First-principles data

Q: What does r²SCAN give for K2Ga2O(BO3)2 (P321)?
A: The frequency of the most intense IR-active phonon is 1255 cm⁻¹, the IR intensity of the most intense mode is 4959 km/mol, the sum of infrared (IR) band intensities is 8336 km/mol and the highest infrared-active longitudinal optical mode frequency is 1371 cm⁻¹.

Task: estimate the r²SCAN result for chalcopyrite copper indium disulfide (I-42d).
Answer: frequency of the most intense IR-active phonon 240 cm⁻¹, IR intensity of the most intense mode 296 km/mol, sum of infrared (IR) band intensities 987 km/mol and highest infrared-active longitudinal optical mode frequency 339 cm⁻¹